CaMgAl₄ (space group F-43m, cubic) by HSE06 hybrid DFT -> formation energy -0.2 eV atom⁻¹
BaMnAsO6 (space group P312) by r2SCAN+U -> mean Ba Bader volume 25.6 Å3, mean Mn Bader volume 6.5 Å3, mean As Bader volume 5.9 Å3, mean O Bader volume 14.1 Å3
Ba₃CaAg₂ (space group C2/m, monoclinic) by r2SCAN meta-GGA -> ρλ along the worst axis 52.2 ×10⁻¹⁶ Ω m², spin polarization of the current -10 %
LaIrAl11 (space group C2/m), 193Ir Mössbauer spectrum by r2SCAN meta-GGA -> iridium isomer shift referenced to metallic iridium 0.27 mm/s
Ti₂Co₃Sn₂ (space group R3m, rhombohedral) by r2SCAN meta-GGA -> elastic tensor component C11 248 GPa, elastic tensor component C12 116 GPa, elastic tensor component C13 91.8 GPa, elastic tensor component C33 256 GPa, elastic tensor component C44 74.7 GPa, elastic tensor component C14 -8.2 GPa
FeCoPd₂As₂ (space group P-4m2, tetragonal) by r2SCAN meta-GGA -> cell volume per atom 14 Å³/atom
Cu2CdSiTeS3 (space group Cm), electrons by HSE06 + spin-orbit coupling -> Seebeck coefficient α for a doping density of 1e+18/cm³ at 600 K -395 μV/K, Seebeck coefficient α for a doping density of 1e+19/cm³ at 600 K -209 μV/K, Seebeck coefficient α for a doping density of 1e+20/cm³ at 600 K -88 μV/K
Mg2RhGe (space group R3m) by r2SCAN meta-GGA -> N_4d(EF) of Rh in states/(eV·Rh atom) 0.38, N_4s(EF) of Ge in states/(eV·Ge atom) 0.036, N_4p(EF) of Ge in states/(eV·Ge atom) 0.41